## AlLuO3 [R3c]
PBEsol results
unit cell volume (hexagonal axes, 30 atoms): 303.3 Å³

## PtCoTi4 [P4/mmm]
MS0 results
unit cell volume: 91.24 Å³
number of atoms in the cell: 6

## Ga3BaSi [I4mm]
PBEsol results
unit cell volume: 216.4 Å³
number of atoms in the cell: 10

## Nb2Ta2BaO6 [P4/mmm]
r²SCAN results
unit cell volume: 143.2 Å³
number of formula units Z: 1

## Al2Co3Si3O12 garnet
HSE06+D3 results
remark: D3 may have made this false
unit cell volume (160 atoms): 1469 Å³
volume per atom: 9.180 Å³

## ZnCd3Te4 [P-43m]
Stillinger-Weber (force field) results
unit cell volume: 260.1 Å³
number of formula units Z: 1

## ZnCd2S3 [C2]
PBEsol results
unit cell volume: 543.8 Å³
number of atoms in the cell: 24

## Pb4NaRb3 [Cmcm]
r²SCAN+rVV10 results
unit cell volume (32 atoms): 1292 Å³

## TaCrMg2N4 [P2/m]
r²SCAN results
unit cell volume: 79.88 Å³
number of formula units Z: 1

## Ti2Ta2C3 [C2/m]
PBEsol results
unit cell volume: 165.5 Å³
number of formula units Z: 2

## Au6Ag2Rh [Immm]
r²SCAN results
unit cell volume (Z = 2): 306.4 Å³

## Zr3Se2 [I4/mmm]
r²SCAN+rVV10 results
unit cell volume: 216.4 Å³
number of atoms in the cell: 10
volume per atom: 21.64 Å³

## PdTl2 [I4/mcm]
PBEsol results
unit cell volume: 260.1 Å³
number of atoms in the cell: 12

## SnMgLu [I4/mmm]
r²SCAN results
unit cell volume: 292.0 Å³
number of atoms in the cell: 12

## Fe3Mn5K4As8 [C222]
r²SCAN results
unit cell volume: 915.2 Å³
number of formula units Z: 2

## tuite (Ca3P2O8)
r²SCAN results
unit cell volume (hexagonal axes): 443.8 Å³
number of atoms in the cell: 39

## MnNiTb2O6 [P21/c]
r²SCAN+U results
unit cell volume (Z = 2): 218.0 Å³

## PtCu3Be4 [I4/mmm]
r²SCAN results
unit cell volume (Z = 2): 161.6 Å³

## NbTa [Cmmm]
PBEsol results
unit cell volume (4 atoms): 70.39 Å³

## AlTa2TiC2 [P3m1]
PET-MAD-S 1.6 (machine-learned potential) results
unit cell volume (12 atoms): 156.0 Å³

## langasite-type TaGa3Ca3Si2O14
HSE06 results
unit cell volume: 285.2 Å³
number of atoms in the cell: 23

## CH5O3P [P21/c]
r²SCAN+rVV10 results
unit cell volume (Z = 8): 739.2 Å³
volume per atom: 9.240 Å³

## SnAg5 [R32]
HSE06 results
unit cell volume (hexagonal axes, Z = 3): 334.6 Å³
volume per atom: 18.59 Å³

## ZnCu3Pt5 [P-3m1]
r²SCAN results
unit cell volume (36 atoms): 502.9 Å³

## GePb2C2Sn [Imm2]
PET-MAD-S 1.6 (machine-learned potential) results
unit cell volume: 260.2 Å³
number of formula units Z: 2

## Ti2Ge [P63/mmc]
PET-OMat-S (machine-learned potential) results
unit cell volume (6 atoms): 94.99 Å³
volume per atom: 15.83 Å³

## Al5Ba4 [P63/mmc]
PBEsol results
unit cell volume: 549.5 Å³
number of formula units Z: 2

## Pb11SnAg2Ni6 [Pm]
r²SCAN+rVV10 results
unit cell volume (20 atoms): 438.7 Å³
volume per atom: 21.93 Å³

## Ga3Fe13 [Amm2]
PET-OMat-S (machine-learned potential) results
unit cell volume: 383.4 Å³
number of atoms in the cell: 32

## CeNa2CsI6 [R3]
r²SCAN+U results
unit cell volume (hexagonal axes): 1364 Å³
number of atoms in the cell: 30

## LiKBr2 [Cmcm]
r²SCAN+rVV10 results
unit cell volume: 457.9 Å³
number of formula units Z: 4

## Ga5Y3O12 [Ia-3d]
LDA results
unit cell volume (Z = 8): 1787 Å³